First-principles data

C4H9NO2Se [P-1]; rVV10 (remark: doubtful: the cell isn't fully relaxed); volume of the unit cell (34 atoms) 305.5 Å³
MgCd3Te4 [P-43m]; MACE-MPA-0+D3(BJ) (machine-learned potential); volume of the unit cell 277.2 Å³; number of formula units Z 1
Si3As4Te3 [R3m]; r2SCAN+rVV10; volume of the unit cell (hexagonal axes, 30 atoms) 1006 Å³; volume per atom 33.53 Å³
Tl2TiS3 [P21/m]; r2SCAN+rVV10; volume of the unit cell (Z = 2) 278.8 Å³
Hf3V8Mo [P3m1]; r2SCAN; volume of the unit cell (Z = 1) 186.7 Å³
PtHgS2 [P3m1]; SCAN+rVV10; volume of the unit cell (Z = 1) 91.99 Å³
La3Y4Th4 [I4/mmm]; r2SCAN; volume of the unit cell (Z = 2) 742.1 Å³
NiAsO4 [I41md]; r2SCAN; volume of the unit cell (Z = 4) 222.0 Å³
Ru2NiGa3 [P4/mmm]; r2SCAN; volume of the unit cell (6 atoms) 78.14 Å³
Hf3Cd2B4 [P-3m1]; r2SCAN; volume of the unit cell (9 atoms) 123.6 Å³
YScTl2Te4 [P2/m]; PBEsol; volume of the unit cell 252.4 Å³; number of formula units Z 1
MgZrN2 [I41/amd]; HSE06+D3; volume of the unit cell (16 atoms) 175.5 Å³; volume per atom 10.97 Å³
CsNiO2 [Cmce]; r2SCAN; volume of the unit cell (Z = 8) 601.0 Å³
Zn4CO [P1]; r2SCAN; volume of the unit cell 640.8 Å³; number of formula units Z 8
nitinol [P4/nmm]; HSE06; volume of the unit cell 53.57 Å³; number of formula units Z 2
LiAlSi2 [Imm2]; r2SCAN; volume of the unit cell (16 atoms) 288.8 Å³